r2SCAN meta-GGA run on YbMnSi [Pnma] finished: shortest Mn–Si bond length = 2.56 angstrom, shortest Yb–Si bond length = 2.98 angstrom
r2SCAN meta-GGA run on P2Pr [P2_1/c, No. 14] finished: ε_1 at 633 nm = 15, Im(ε) at 633 nm = 12
r2SCAN meta-GGA run on AgO4PtRh [Imma, No. 74], at T = 600 K finished: 50% thermal conductivity accumulation frequency = 118 cm⁻¹, 90% thermal conductivity accumulation frequency = 300 cm⁻¹
r2SCAN+U run on Mg6MnO8Zn [P4/mmm, No. 123] finished: net magnetization = 0.00 μ_B/atom